Computed values

Crystal & Method & Remark & Result \\
\hline
P63/mmc Ti2AlC(0001) on P63/mmc Ru(10-10), fit 3 & r2SCAN+rVV10 & - & work of separation W$_{sep}$ 5.66 J m-2; shortest interatomic distance across the interface 2.50 Å; contact potential difference Φ(Ti$_2$AlC) − Φ(Ru) -0.218 eV \\
rhombohedral MoB$_2$ (10$\bar{1}$1) deposited on rhombohedral CuInO$_2$ (01$\bar{1}$2) & r2SCAN+rVV10 & this method failed a lab check: work of separation & work of separation W$_{sep}$ 2.22 J m-2 \\
I4/mmm In(110) on Pm-3m VRh3(100) & r2SCAN+rVV10 & - & work of separation W$_{sep}$ 3.25 J m-2; shortest interatomic distance across the interface 2.66 Å; contact potential difference Φ(In) − Φ(VRh$_3$) -0.587 eV \\
antiperovskite Ti$_3$AlC (100) deposited on hcp Er (0001) & r2SCAN+rVV10 & - & work of separation W$_{sep}$ 3.08 J m-2; shortest interatomic distance across the interface 2.34 Å; contact potential difference Φ(Ti$_3$AlC) − Φ(Er) 1.00 eV \\